Calculations on Nb₂V₄InSn [No. 123] with DFT (r2SCAN) yield an energy of formation of -0.14 eV per atom. Calculations on Pd₂CuNiIn₄Bi₂ [No. 156] (2/2 SL) with DFT (r2SCAN) yield an energy of formation of -0.14 eV per atom. With DFT (r2SCAN), we obtain for filled skutterudite YbFe₄Sb₁₂ an energy of formation of -0.08 eV per atom. Calculations on NaCl-type BaS with B3LYP yield an energy of formation of -2.44 eV per atom. Experimentally, BaS (Fm-3m) has a formation enthalpy of -111.2 kcal/mol (291 K). Calculations on Pm₆US₁₂ [No. 148] with r²SCAN+rVV10 yield an energy of formation of -2.15 eV per atom. Calculations on CaPbMgSnTe₄ [No. 47] with r²SCAN+rVV10 yield an energy of formation of -0.88 eV per atom. Calculations on Ba₄PdIn [No. 15] with DFT (r2SCAN) yield an energy of formation of -0.40 eV per atom. With DFT (LDA), we obtain for Y₂MnNi₄Sb₃ [No. 115] (remark: doubtful: it includes the strain energy of another functional's geometry) an energy of formation of -0.52 eV per atom. Calculations on Ce₂Mg₁₇Ru₄ [No. 121] with DFT (r2SCAN) yield an energy of formation of -0.20 eV per atom. Calculations on HfWRu [No. 65] with DFT (r2SCAN) yield an energy of formation of -0.56 eV per atom. With r²SCAN+U, we obtain for Y₃GaO₆ [No. 73] an energy of formation of -3.42 eV per atom. Calculations on BaIn₃Sn [No. 63] with DFT (r2SCAN) yield an energy of formation of -0.47 eV per atom. With r²SCAN+rVV10, we obtain for GaZr₄Se₈ [No. 166] an energy of formation of -1.41 eV per atom. Calculations on Nb3Ti2Se7Te3 [P3m1] with hybrid DFT (HSE06) (remark: doubtful: it includes the strain energy of another functional's geometry) yield an energy of formation of -0.94 eV per atom. Calculations on SbB3P2As2 [P3m1] with rMS-RPBEl yield an energy of formation of -0.13 eV per atom. Calculations on TlBa₅I₄ [No. 87] with r²SCAN+rVV10 yield an energy of formation of -1.43 eV per atom.